Computed values

r2SCAN meta-GGA predicts that tetragonal Ti₂Ni₂Rh₂GaAl (space group #115) has a modulus of rigidity of 73.9 GPa, a Young's modulus (Y) of 197 GPa, a transverse contraction ratio of 0.33, a theoretical density of 8.04 g cm⁻³, a bulk modulus B of 196 GPa and a Ranganathan–Ostoja-Starzewski anisotropy index of 1.5.
r2SCAN+rVV10 predicts that monoclinic Ba₅YSe₆ (barium yttrium selenide) (space group #12) has a modulus of rigidity of 26.7 GPa, a Young's modulus (Y) of 67.0 GPa, a transverse contraction ratio of 0.26, a theoretical density of 5.19 g cm⁻³, a bulk modulus B of 46.0 GPa and a Ranganathan–Ostoja-Starzewski anisotropy index of 1.2.
r2SCAN meta-GGA gives hexagonal intermetallic Hf₃RhAu₂Al₃ (space group #189) a modulus of rigidity of 75.9 GPa, a Young's modulus (Y) of 197 GPa, a transverse contraction ratio of 0.29, a theoretical density of 11.6 g cm⁻³, a bulk modulus B of 159 GPa and a Ranganathan–Ostoja-Starzewski anisotropy index of 0.36.
r2SCAN meta-GGA predicts that cubic K₄PbU₃O₁₂ (potassium lead uranium oxide) (space group #229) has a modulus of rigidity of 44.2 GPa, a Young's modulus (Y) of 116 GPa, a transverse contraction ratio of 0.31, a theoretical density of 6.36 g cm⁻³, a bulk modulus B of 105 GPa and a Ranganathan–Ostoja-Starzewski anisotropy index of 1.9.
r2SCAN meta-GGA gives Ho3AlC3 (space group Pnma) a modulus of rigidity of 61.2 GPa and a Young's modulus (Y) of 158 GPa.
r2SCAN+rVV10 gives hexagonal WMoSeS₃ (space group #187) a modulus of rigidity of 40.1 GPa, a Young's modulus (Y) of 97.5 GPa, a transverse contraction ratio of 0.22, a theoretical density of 6.73 g cm⁻³, a bulk modulus B of 40.3 GPa and a Ranganathan–Ostoja-Starzewski anisotropy index of 5.5.
r2SCAN meta-GGA predicts that monoclinic Hf₄AlSi₄ (hafnium aluminum silicide) (space group #12) has a modulus of rigidity of 92.8 GPa, a Young's modulus (Y) of 232 GPa, a transverse contraction ratio of 0.25, a theoretical density of 9.40 g cm⁻³, a bulk modulus B of 153 GPa and a Ranganathan–Ostoja-Starzewski anisotropy index of 0.55.
r2SCAN meta-GGA predicts that monoclinic Ti₈C₃N₄ (space group #12) has a modulus of rigidity of 182 GPa and a Young's modulus (Y) of 442 GPa.